DFT results

Ba2Pd4Sn3Ge (space group P-4m2)
functional: r2SCAN
imaginary dielectric function ε2 (interband only) at 3 eV: 5.4
imaginary dielectric function ε2 (interband only) at 5 eV: 6.3

MgPd (space group P4/mmm)
functional: r2SCAN
imaginary dielectric function ε2 (interband only) at 0.5 eV: 23
imaginary dielectric function ε2 (interband only) at 0.75 eV: 14
imaginary dielectric function ε2 (interband only) at 1 eV: 10
imaginary dielectric function ε2 (interband only) at 1.25 eV: 7.7
imaginary dielectric function ε2 (interband only) at 1.5 eV: 6.7
imaginary dielectric function ε2 (interband only) at 2 eV: 8.0

NbCo2Zn (space group P4/mmm)
functional: r2SCAN
imaginary dielectric function ε2 (interband only) at 3 eV: 19
imaginary dielectric function ε2 (interband only) at 5 eV: 12

Ag6ZnAl (space group P-6m2)
functional: r2SCAN
imaginary dielectric function ε2 (interband only) at 0.5 eV: 82
imaginary dielectric function ε2 (interband only) at 0.75 eV: 54
imaginary dielectric function ε2 (interband only) at 1 eV: 42
imaginary dielectric function ε2 (interband only) at 1.25 eV: 18
imaginary dielectric function ε2 (interband only) at 1.5 eV: 9.8
imaginary dielectric function ε2 (interband only) at 2 eV: 5.0

LaAgSi (space group Immm)
functional: r2SCAN
imaginary dielectric function ε2 (interband only) at 0.5 eV: 43
imaginary dielectric function ε2 (interband only) at 0.75 eV: 30
imaginary dielectric function ε2 (interband only) at 1 eV: 24
imaginary dielectric function ε2 (interband only) at 1.25 eV: 25
imaginary dielectric function ε2 (interband only) at 1.5 eV: 21
imaginary dielectric function ε2 (interband only) at 2 eV: 15

Ba2Rh2Si (space group C2/c)
functional: r2SCAN
imaginary dielectric function ε2 (interband only) at 3 eV: 12
imaginary dielectric function ε2 (interband only) at 5 eV: 4.6

ScMo2AlC2 (space group P63/mmc)
functional: r2SCAN
imaginary dielectric function ε2 (interband only) at 0.5 eV: 43
imaginary dielectric function ε2 (interband only) at 0.75 eV: 41
imaginary dielectric function ε2 (interband only) at 1 eV: 36
imaginary dielectric function ε2 (interband only) at 1.25 eV: 30
imaginary dielectric function ε2 (interband only) at 1.5 eV: 21
imaginary dielectric function ε2 (interband only) at 2 eV: 14

TaVGe (space group Pnma)
functional: r2SCAN
imaginary dielectric function ε2 (interband only) at 3 eV: 18
imaginary dielectric function ε2 (interband only) at 5 eV: 9.3

Pt8Cu2In (space group C2/m)
functional: r2SCAN
imaginary dielectric function ε2 (interband only) at 0.5 eV: 120
imaginary dielectric function ε2 (interband only) at 0.75 eV: 78
imaginary dielectric function ε2 (interband only) at 1 eV: 63
imaginary dielectric function ε2 (interband only) at 1.25 eV: 52
imaginary dielectric function ε2 (interband only) at 1.5 eV: 44
imaginary dielectric function ε2 (interband only) at 2 eV: 26

Y2RhAu (space group P4/mmm)
functional: r2SCAN
imaginary dielectric function ε2 (interband only) at 0.5 eV: 26
imaginary dielectric function ε2 (interband only) at 0.75 eV: 28
imaginary dielectric function ε2 (interband only) at 1 eV: 18
imaginary dielectric function ε2 (interband only) at 1.25 eV: 8.7
imaginary dielectric function ε2 (interband only) at 1.5 eV: 9.0
imaginary dielectric function ε2 (interband only) at 2 eV: 6.5

Nb2Ni3Si (space group P6_3/mmc)
functional: r2SCAN
imaginary dielectric function ε2 (interband only) at 3 eV: 16
imaginary dielectric function ε2 (interband only) at 5 eV: 9.1

ZrNiAu (space group I4mm)
functional: r2SCAN
imaginary dielectric function ε2 (interband only) at 0.5 eV: 0.28
imaginary dielectric function ε2 (interband only) at 0.75 eV: 6.9
imaginary dielectric function ε2 (interband only) at 1 eV: 23
imaginary dielectric function ε2 (interband only) at 1.25 eV: 13
imaginary dielectric function ε2 (interband only) at 1.5 eV: 8.3
imaginary dielectric function ε2 (interband only) at 2 eV: 20

SrIrB (space group Cmce)
functional: r2SCAN
imaginary dielectric function ε2 (interband only) at 3 eV: 8.1
imaginary dielectric function ε2 (interband only) at 5 eV: 4.6

CaLaZn10 (space group Pmmm)
functional: r2SCAN
imaginary dielectric function ε2 (interband only) at 3 eV: 13
imaginary dielectric function ε2 (interband only) at 5 eV: 5.7

ZnInGa6 (space group P4/mmm)
functional: r2SCAN
imaginary dielectric function ε2 (interband only) at 3 eV: 4.4
imaginary dielectric function ε2 (interband only) at 5 eV: 0.94

La2Rh5InB2 (space group P4/mbm)
functional: r2SCAN
imaginary dielectric function ε2 (interband only) at 0.5 eV: 45
imaginary dielectric function ε2 (interband only) at 0.75 eV: 30
imaginary dielectric function ε2 (interband only) at 1 eV: 19
imaginary dielectric function ε2 (interband only) at 1.25 eV: 13
imaginary dielectric function ε2 (interband only) at 1.5 eV: 13
imaginary dielectric function ε2 (interband only) at 2 eV: 16

Y3Mg2Zr2 (space group Cmmm)
functional: r2SCAN
imaginary dielectric function ε2 (interband only) at 0.5 eV: 76
imaginary dielectric function ε2 (interband only) at 0.75 eV: 50
imaginary dielectric function ε2 (interband only) at 1 eV: 35
imaginary dielectric function ε2 (interband only) at 1.25 eV: 29
imaginary dielectric function ε2 (interband only) at 1.5 eV: 27
imaginary dielectric function ε2 (interband only) at 2 eV: 18

Ca2RhPd3Sb4 (space group P-4m2)
functional: r2SCAN
imaginary dielectric function ε2 (interband only) at 0.5 eV: 84
imaginary dielectric function ε2 (interband only) at 0.75 eV: 48
imaginary dielectric function ε2 (interband only) at 1 eV: 29
imaginary dielectric function ε2 (interband only) at 1.25 eV: 20
imaginary dielectric function ε2 (interband only) at 1.5 eV: 14
imaginary dielectric function ε2 (interband only) at 2 eV: 8.1

BaSr2Al5 (space group P6_3/mmc)
functional: r2SCAN
imaginary dielectric function ε2 (interband only) at 3 eV: 12
imaginary dielectric function ε2 (interband only) at 5 eV: 4.2

ordered Hf0.25Zr0.75Ru (space group R-3m)
functional: r2SCAN
imaginary dielectric function ε2 (interband only) at 0.5 eV: 23
imaginary dielectric function ε2 (interband only) at 0.75 eV: 39
imaginary dielectric function ε2 (interband only) at 1 eV: 27
imaginary dielectric function ε2 (interband only) at 1.25 eV: 25
imaginary dielectric function ε2 (interband only) at 1.5 eV: 24
imaginary dielectric function ε2 (interband only) at 2 eV: 23

orthorhombic CuSe
functional: r2SCAN
imaginary dielectric function ε2 (interband only) at 3 eV: 3.3
imaginary dielectric function ε2 (interband only) at 5 eV: 8.0

Ca3ScRh8 (space group R3m)
functional: r2SCAN
imaginary dielectric function ε2 (interband only) at 0.5 eV: 59
imaginary dielectric function ε2 (interband only) at 0.75 eV: 47
imaginary dielectric function ε2 (interband only) at 1 eV: 51
imaginary dielectric function ε2 (interband only) at 1.25 eV: 61
imaginary dielectric function ε2 (interband only) at 1.5 eV: 53
imaginary dielectric function ε2 (interband only) at 2 eV: 20

TiVZn2 (space group P4/mmm)
functional: r2SCAN
imaginary dielectric function ε2 (interband only) at 3 eV: 14
imaginary dielectric function ε2 (interband only) at 5 eV: 5.6

MgCu3Au4 (space group Pmma)
functional: r2SCAN
imaginary dielectric function ε2 (interband only) at 0.5 eV: 128
imaginary dielectric function ε2 (interband only) at 0.75 eV: 56
imaginary dielectric function ε2 (interband only) at 1 eV: 31
imaginary dielectric function ε2 (interband only) at 1.25 eV: 15
imaginary dielectric function ε2 (interband only) at 1.5 eV: 8.1
imaginary dielectric function ε2 (interband only) at 2 eV: 7.5